First-principles data

At the r²SCAN level, ScZrCS (space group P63mc) shows a Sc 3d partial density of states at the Fermi level per eV per Sc atom of 0.59, a Zr 4d partial density of states at the Fermi level per eV per Zr atom of 0.74, a C 2p partial density of states at the Fermi level per eV per C atom of 0.097 and a S 3p partial density of states at the Fermi level per eV per S atom of 0.071.

According to r²SCAN, Y4PdAl (space group F-43m) has a Pd 4d partial density of states at the Fermi level per eV per Pd atom of 0.14 and an Al 3p partial density of states at the Fermi level per eV per Al atom of 0.37.

At the r²SCAN level, Sc2Mn3Si5 (space group Ibam) shows a Sc 3d partial density of states at the Fermi level per eV per Sc atom of 0.24, a Mn 3d partial density of states at the Fermi level per eV per Mn atom of 0.42 and a Si 3p partial density of states at the Fermi level per eV per Si atom of 0.073.

According to r2SCAN+rVV10, Ba2ZnGeN (space group P2_1/m) has a Ba 5d partial density of states at the Fermi level per eV per Ba atom of 0.20, a Zn 3d partial density of states at the Fermi level per eV per Zn atom of 0.027, a Ge 4s partial density of states at the Fermi level per eV per Ge atom of 0.014, a Ge 4p partial density of states at the Fermi level per eV per Ge atom of 1.00 and a N 2p partial density of states at the Fermi level per eV per N atom of 0.25.

According to r²SCAN, BaYPd2 (space group P4/mmm) has a Ba 5d partial density of states at the Fermi level per eV per Ba atom of 0.57, an Y 4d partial density of states at the Fermi level per eV per Y atom of 0.60 and a Pd 4d partial density of states at the Fermi level per eV per Pd atom of 0.095.

At the r²SCAN level, Y3Au4Zn4 (space group Immm) shows an Y 4d partial density of states at the Fermi level per eV per Y atom of 0.88, an Au 5d partial density of states at the Fermi level per eV per Au atom of 0.062 and a Zn 3d partial density of states at the Fermi level per eV per Zn atom of 0.007.

At the r²SCAN level, Y4Ni4Al (space group C2/m) shows an Y 4d partial density of states at the Fermi level per eV per Y atom of 0.83, a Ni 3d partial density of states at the Fermi level per eV per Ni atom of 0.49 and an Al 3p partial density of states at the Fermi level per eV per Al atom of 0.77.

At the r²SCAN level, BaCu6Ge2 (space group P4/mmm) shows a Ba 5d partial density of states at the Fermi level per eV per Ba atom of 0.36, a Cu 3d partial density of states at the Fermi level per eV per Cu atom of 0.13, a Ge 4s partial density of states at the Fermi level per eV per Ge atom of 0.038 and a Ge 4p partial density of states at the Fermi level per eV per Ge atom of 0.66.

At the r²SCAN level, Fe6NiPd5 (space group Immm) shows a Fe 3d partial density of states at the Fermi level per eV per Fe atom of 0.72, a Ni 3d partial density of states at the Fermi level per eV per Ni atom of 0.35 and a Pd 4d partial density of states at the Fermi level per eV per Pd atom of 0.17.

At the r²SCAN level, CoRhIr2 (space group I-4m2) shows a Co 3d partial density of states at the Fermi level per eV per Co atom of 1.27, a Rh 4d partial density of states at the Fermi level per eV per Rh atom of 0.79 and an Ir 5d partial density of states at the Fermi level per eV per Ir atom of 0.69.

At the r²SCAN level, LaMg4Ni (space group Pmma) shows a La 5d partial density of states at the Fermi level per eV per La atom of 1.58, a La 4f partial density of states at the Fermi level per eV per La atom of 0.11 and a Ni 3d partial density of states at the Fermi level per eV per Ni atom of 0.48.

At the r²SCAN level, Y6C2NSe3 (space group C2/m) shows an Y 4d partial density of states at the Fermi level per eV per Y atom of 0.33, a C 2p partial density of states at the Fermi level per eV per C atom of 0.051, a N 2p partial density of states at the Fermi level per eV per N atom of 0.032 and a Se 4p partial density of states at the Fermi level per eV per Se atom of 0.043.

According to r²SCAN, Ca6PdIn5 (space group Immm) has a Ca 3d partial density of states at the Fermi level per eV per Ca atom of 0.37, a Pd 4d partial density of states at the Fermi level per eV per Pd atom of 0.22, an In 5s partial density of states at the Fermi level per eV per In atom of 0.054 and an In 5p partial density of states at the Fermi level per eV per In atom of 0.61.

According to r²SCAN, SrCu2Zn (space group Pmmn) has a Sr 4d partial density of states at the Fermi level per eV per Sr atom of 0.66, a Cu 3d partial density of states at the Fermi level per eV per Cu atom of 0.090 and a Zn 3d partial density of states at the Fermi level per eV per Zn atom of 0.010.

According to r²SCAN, FeCo2Zn (space group P4/mmm) has a Fe 3d partial density of states at the Fermi level per eV per Fe atom of 0.12, a Co 3d partial density of states at the Fermi level per eV per Co atom of 0.61 and a Zn 3d partial density of states at the Fermi level per eV per Zn atom of 0.023.

At the r²SCAN level, Nb3MoGa2C2 (space group P3m1) shows a Nb 4d partial density of states at the Fermi level per eV per Nb atom of 0.64, a Mo 4d partial density of states at the Fermi level per eV per Mo atom of 0.80, a Ga 4s partial density of states at the Fermi level per eV per Ga atom of 0.022, a Ga 4p partial density of states at the Fermi level per eV per Ga atom of 0.13 and a C 2p partial density of states at the Fermi level per eV per C atom of 0.071.

According to r²SCAN, TaPd8Al2 (space group C2/m) has a Ta 5d partial density of states at the Fermi level per eV per Ta atom of 1.02, a Pd 4d partial density of states at the Fermi level per eV per Pd atom of 0.26 and an Al 3p partial density of states at the Fermi level per eV per Al atom of 0.39.

According to r²SCAN, Hf8C4ON3 (space group R-3m) has a Hf 5d partial density of states at the Fermi level per eV per Hf atom of 0.28, a C 2p partial density of states at the Fermi level per eV per C atom of 0.075, an O 2p partial density of states at the Fermi level per eV per O atom of 0.072 and a N 2p partial density of states at the Fermi level per eV per N atom of 0.080.

According to r²SCAN, Sc6Ru5Ge (space group Immm) has a Sc 3d partial density of states at the Fermi level per eV per Sc atom of 0.21, a Ru 4d partial density of states at the Fermi level per eV per Ru atom of 0.24, a Ge 4s partial density of states at the Fermi level per eV per Ge atom of 0.042 and a Ge 4p partial density of states at the Fermi level per eV per Ge atom of 0.29.

At the r²SCAN level, Lu2Co2Al (space group Immm) shows a Lu 5d partial density of states at the Fermi level per eV per Lu atom of 0.60, a Lu 4f partial density of states at the Fermi level per eV per Lu atom of 0.004, a Co 3d partial density of states at the Fermi level per eV per Co atom of 0.76 and an Al 3p partial density of states at the Fermi level per eV per Al atom of 0.54.

At the r²SCAN level, HfZr2Ti (space group I-4m2) shows a Hf 5d partial density of states at the Fermi level per eV per Hf atom of 1.04, a Zr 4d partial density of states at the Fermi level per eV per Zr atom of 1.05 and a Ti 3d partial density of states at the Fermi level per eV per Ti atom of 1.43.

At the r²SCAN level, Fe2TiGa (space group Fm-3m) shows a Fe 3d partial density of states at the Fermi level per eV per Fe atom of 2.24, a Ti 3d partial density of states at the Fermi level per eV per Ti atom of 0.44, a Ga 4s partial density of states at the Fermi level per eV per Ga atom of 0.042 and a Ga 4p partial density of states at the Fermi level per eV per Ga atom of 0.31.

At the r²SCAN level, Fe4Pd3Pt2 (space group C2/m) shows a Fe 3d partial density of states at the Fermi level per eV per Fe atom of 0.92, a Pd 4d partial density of states at the Fermi level per eV per Pd atom of 0.29 and a Pt 5d partial density of states at the Fermi level per eV per Pt atom of 0.27.

According to r²SCAN, Zr2Sb (space group Pnma) has a Zr 4d partial density of states at the Fermi level per eV per Zr atom of 0.95, a Sb 5s partial density of states at the Fermi level per eV per Sb atom of 0.011 and a Sb 5p partial density of states at the Fermi level per eV per Sb atom of 0.092.